First-principles data

compound & symmetry & system & functional & remark & result \\
\hline
RbOsH$_{2}$Br$_{8}$ & P$\bar{1}$ & - & r²SCAN+rVV10 & - & electron mass (along a) 1.6 m_e; electron mass (at 19° from [1−1−1]) 27 m_e; electron mass (at 18° from [01−1]) 38 m_e \\
C$_{4}$H$_{7}$BrINS$_{2}$ & Cc & - & r²SCAN+rVV10 & - & bulk modulus 13 GPa \\
scheelite-type SrZnF$_{4}$ & - & Sr-on-Zn antisite ($\mathrm{Sr_{Zn}}$) & r²SCAN with HSE06 band edges & - & emission width at 300 K (electron capture at charge +1) 1.04 eV \\
K3NbSe4 & Pnma, No. 62 & thulium dopant on a potassium site, Wyckoff 8d, x = 0.06, y = 0.55, z = 0.29 & HSE06 hybrid DFT & further charges may be stable; 4f levels left out & transition level above valence band (+2/+1) 1.20 eV; transition level below conduction band (+2/+1) 1.46 eV \\